DFT results

Calculations on MgVO₂ (C2/m, #12) with r²SCAN+U yield a net moment per formula unit of 0.00 μB.
With r²SCAN, we obtain for barium diazide (C2/m, #12) a net moment per formula unit of 0.00 μB.
Calculations on Re₃Co₃Pt₂ (P-6m2, #187) with LDA (remark: another spin order may be lower) yield a net moment per formula unit of 2.19 μB.
Calculations on Li₄PdPt₃ (P-6m2, #187) with optB86b-vdW yield a net moment per formula unit of 0.00 μB.
Calculations on NpGa₆ (P4/mmm, #123) with HLE17 yield a net moment per formula unit of 0.00 μB.
Calculations on Sr₇CuZr₈(BO₃)₁₆ (P1, #1) with PBEsol (remark: the magnetic order is undecided) yield a net moment per formula unit of 1.00 μB.
With r²SCAN, we obtain for Sr₆Co(CN₂)₂N₃ (P2₁2₁2, #18) a net moment per formula unit of 0.00 μB.
Calculations on CuInAsO₅ (Pbam, #55) with r²SCAN+rVV10 yield a net moment per formula unit of 0.00 μB.
Calculations on V₃CN₂ (P6₃/mmc, #194) with r²SCAN yield a net moment per formula unit of 0.00 μB.
With r²SCAN, we obtain for SrZrO3 (P4/mbm) a net moment per formula unit of 0.00 μB.
Calculations on 4H-zinc(II) sulfide with r²SCAN yield a net moment per formula unit of 0.00 μB.
With r²SCAN+rVV10, we obtain for manganese thiophosphate (C2/m, #12) a net moment per formula unit of 0.00 μB.